* SrHgO2 (space group R-3m, no. 166), on the lattice of BaHgO2: GGA-PBEsol lowest zone-center optical phonon frequency (negative if imaginary) 71.08 cm-1, mean clamped-ion dielectric constant 3.532, long-wavelength index of refraction (isotropic average) 1.879, double refraction (n_e − n_o) 0.313
* wurtzite ZnS (space group P63mc): GGA-PBEsol lowest zone-center optical phonon frequency (negative if imaginary) 68.36 cm-1
* Ti2InB (space group P63/mmc, no. 194): GGA-PBEsol lowest zone-center optical phonon frequency (negative if imaginary) 62.87 cm-1, phonon-limited basal-plane resistivity at 300 K 16.05 micro-ohm cm, phonon-induced electrical resistivity in the c direction at 300 K 76.59 micro-ohm cm, λ_e-ph 0.339, electron MFP at 300 K 5.897 nm
* VW2MoC4 (space group Pmm2): SevenNet-0 (machine-learned potential) lowest zone-center optical phonon frequency (negative if imaginary) 94.22 cm-1
* hcp Hf (space group P63/mmc), +4.5% shear strain between [0001] and [11-20]: GGA-PBEsol lowest zone-center optical phonon frequency (negative if imaginary) 73.60 cm-1, λ_e-ph 0.472, electron MFP at 300 K 4.378 nm; vs measured: unstrained Hf (P63/mmc): electron–phonon coupling constant = 0.34 (by McMillan's formula, from Tc and Debye temperature, mu* = 0.13)
* Pb2HgS2Te (space group P3m1, no. 156): r²SCAN lowest zone-center optical phonon frequency (negative if imaginary) 28.04 cm-1
* TiMoN (space group R3m, no. 160): GGA-PBEsol lowest zone-center optical phonon frequency (negative if imaginary) 203.0 cm-1
* hieratite (potassium fluorosilicate), at 6 GPa: GGA-PBEsol lowest zone-center optical phonon frequency (negative if imaginary) 119.1 cm-1, average lattice thermal conductivity at 300 K 3.227 W/m-K, average κ_L at 300 K (isotopically pure) 3.241 W/m-K
* Ba2HfO4 (space group I4/mmm, no. 139), at 12 GPa: MACE-MPA-0 (machine-learned potential) lowest zone-center optical phonon frequency (negative if imaginary) 100.6 cm-1
* InGa2Sb3 (space group I-4m2, no. 119): GGA-PBE lowest zone-center optical phonon frequency (negative if imaginary) 42.41 cm-1
* hexagonal close-packed titanium, -1.6% biaxial strain in the (0001) plane: PET-MAD-S 1.6 (machine-learned potential) lowest zone-center optical phonon frequency (negative if imaginary) 121.7 cm-1
* PdSe (space group P63/mmc): GGA-PBEsol lowest zone-center optical phonon frequency (negative if imaginary) 86.98 cm-1